When BaSr2Te3 in P-3m1, no. 164 (at T = 300 K) is calculated with r2SCAN+rVV10, the frequency below which phonons contribute 50% of κ_L is 55 cm⁻¹ and the frequency below which phonons contribute 90% of κ_L is 90 cm⁻¹.
We ran r2SCAN+U on La2FeSbO7 in Imma, no. 74 (at T = 300 K) and found that its frequency below which phonons contribute 50% of κ_L is 63 cm⁻¹ and its frequency below which phonons contribute 90% of κ_L is 246 cm⁻¹.
When KVP2S7 in C2, no. 5 (at T = 300 K) is calculated with r2SCAN, the frequency below which phonons contribute 50% of κ_L is 59 cm⁻¹ and the frequency below which phonons contribute 90% of κ_L is 262 cm⁻¹.
We ran r2SCAN on LiPdGaF6 in P-31c, no. 163 (at T = 600 K) and found that its frequency below which phonons contribute 50% of κ_L is 59 cm⁻¹ and its frequency below which phonons contribute 90% of κ_L is 126 cm⁻¹.
We ran r2SCAN on Zn3Ga2Se6 in R3, no. 146 (at T = 300 K) and found that its frequency below which phonons contribute 50% of κ_L is 33 cm⁻¹ and its frequency below which phonons contribute 90% of κ_L is 59 cm⁻¹.
When CdO in P63mc, no. 186 (at T = 300 K) is calculated with r2SCAN, the frequency below which phonons contribute 50% of κ_L is 59 cm⁻¹ and the frequency below which phonons contribute 90% of κ_L is 140 cm⁻¹.
We ran r2SCAN on orthorhombic LaYbO3 in Pnma, no. 62 (at T = 300 K) and found that its frequency below which phonons contribute 50% of κ_L is 44 cm⁻¹ and its frequency below which phonons contribute 90% of κ_L is 171 cm⁻¹.
We ran r2SCAN on FeTh2Se5 in C2/c, no. 15 (at T = 300 K) and found that its frequency below which phonons contribute 50% of κ_L is 34 cm⁻¹ and its frequency below which phonons contribute 90% of κ_L is 90 cm⁻¹.
When KLiThSe3 in Cmcm, no. 63 (at T = 300 K) is calculated with r2SCAN+rVV10, the frequency below which phonons contribute 50% of κ_L is 40 cm⁻¹ and the frequency below which phonons contribute 90% of κ_L is 126 cm⁻¹.
We ran r2SCAN+rVV10 on BaInAlTe4 in P4/nbm, no. 125 (at T = 300 K) and found that its frequency below which phonons contribute 50% of κ_L is 28 cm⁻¹ and its frequency below which phonons contribute 90% of κ_L is 70 cm⁻¹.
We ran r2SCAN on Li2O in P42/mnm, no. 136 (at T = 600 K) and found that its frequency below which phonons contribute 50% of κ_L is 192 cm⁻¹ and its frequency below which phonons contribute 90% of κ_L is 393 cm⁻¹.
We ran r2SCAN on Yb2Si2O7 in C2/m (at 600 K) and found that its frequency below which phonons contribute 50% of κ_L is 58 cm⁻¹ and its frequency below which phonons contribute 90% of κ_L is 336 cm⁻¹.
When Ba2ZnAs2 in Ibam, no. 72 (at T = 300 K) is calculated with r2SCAN+rVV10, the frequency below which phonons contribute 50% of κ_L is 34 cm⁻¹ and the frequency below which phonons contribute 90% of κ_L is 92 cm⁻¹.
We ran r2SCAN on SrCuScS3 in Cmcm, no. 63 (at T = 300 K) and found that its frequency below which phonons contribute 50% of κ_L is 60 cm⁻¹ and its frequency below which phonons contribute 90% of κ_L is 189 cm⁻¹.
We ran r2SCAN on Sr2BN2Cl in Pnma (at 600 K) and found that its frequency below which phonons contribute 50% of κ_L is 52 cm⁻¹ and its frequency below which phonons contribute 90% of κ_L is 135 cm⁻¹.
When GaTe in R3m, no. 160 (at T = 300 K) is calculated with r2SCAN+rVV10, the frequency below which phonons contribute 50% of κ_L is 43 cm⁻¹ and the frequency below which phonons contribute 90% of κ_L is 75 cm⁻¹.
We ran r2SCAN on MgS in R3m, no. 160 (at T = 600 K) and found that its frequency below which phonons contribute 50% of κ_L is 91 cm⁻¹ and its frequency below which phonons contribute 90% of κ_L is 175 cm⁻¹.
We ran r2SCAN+U on InCrTeO6 in P-31c, no. 163 (at T = 300 K) and found that its frequency below which phonons contribute 50% of κ_L is 74 cm⁻¹ and its frequency below which phonons contribute 90% of κ_L is 166 cm⁻¹.
When BaCa2Sb2 in P-3m1, no. 164 (at T = 600 K) is calculated with r2SCAN+rVV10, the frequency below which phonons contribute 50% of κ_L is 45 cm⁻¹ and the frequency below which phonons contribute 90% of κ_L is 73 cm⁻¹.
When ThNCl in P4/nmm (at 300 K) is calculated with r2SCAN, the frequency below which phonons contribute 50% of κ_L is 84 cm⁻¹ and the frequency below which phonons contribute 90% of κ_L is 431 cm⁻¹.
We ran r2SCAN+rVV10 on defect chalcopyrite CdIn2Te4 (at T = 300 K) and found that its frequency below which phonons contribute 50% of κ_L is 26 cm⁻¹ and its frequency below which phonons contribute 90% of κ_L is 49 cm⁻¹.
We ran r2SCAN on SnSi2O6 in C2/c, no. 15 (at T = 600 K) and found that its frequency below which phonons contribute 50% of κ_L is 73 cm⁻¹ and its frequency below which phonons contribute 90% of κ_L is 294 cm⁻¹.
When Cu(OH)F in P21/c, no. 14 (at T = 300 K) is calculated with r2SCAN+rVV10, the frequency below which phonons contribute 50% of κ_L is 58 cm⁻¹ and the frequency below which phonons contribute 90% of κ_L is 133 cm⁻¹.
We ran r2SCAN+rVV10 on AlSiSe in R-3m, no. 166 (at T = 600 K) and found that its frequency below which phonons contribute 50% of κ_L is 67 cm⁻¹ and its frequency below which phonons contribute 90% of κ_L is 165 cm⁻¹.
We ran r2SCAN on SrPdPt2O6 in Cmmm, no. 65 (at T = 600 K) and found that its frequency below which phonons contribute 50% of κ_L is 68 cm⁻¹ and its frequency below which phonons contribute 90% of κ_L is 201 cm⁻¹.
When BiAs2S4 in P1 (at 300 K) is calculated with r2SCAN+rVV10, the frequency below which phonons contribute 50% of κ_L is 23 cm⁻¹ and the frequency below which phonons contribute 90% of κ_L is 73 cm⁻¹.
We ran r2SCAN on CaCoOS in P63mc, no. 186 (at T = 600 K) and found that its frequency below which phonons contribute 50% of κ_L is 79 cm⁻¹ and its frequency below which phonons contribute 90% of κ_L is 191 cm⁻¹.
We ran r2SCAN+rVV10 on CdS in Pmmn, no. 59 (at T = 300 K) and found that its frequency below which phonons contribute 50% of κ_L is 29 cm⁻¹ and its frequency below which phonons contribute 90% of κ_L is 95 cm⁻¹.
When cobaltkieserite (CoSO4·H2O) (at T = 300 K) is calculated with r2SCAN+U, the frequency below which phonons contribute 50% of κ_L is 62 cm⁻¹ and the frequency below which phonons contribute 90% of κ_L is 193 cm⁻¹.
When KZn4SbO7 in P63mc, no. 186 (at T = 600 K) is calculated with r2SCAN, the frequency below which phonons contribute 50% of κ_L is 61 cm⁻¹ and the frequency below which phonons contribute 90% of κ_L is 151 cm⁻¹.
We ran r2SCAN on BaMg2Hf2O7 in I4/mmm (at 300 K) and found that its frequency below which phonons contribute 50% of κ_L is 92 cm⁻¹ and its frequency below which phonons contribute 90% of κ_L is 362 cm⁻¹.
When RbNd2CuS4 in Cmcm, no. 63 (at T = 600 K) is calculated with r2SCAN, the frequency below which phonons contribute 50% of κ_L is 39 cm⁻¹ and the frequency below which phonons contribute 90% of κ_L is 94 cm⁻¹.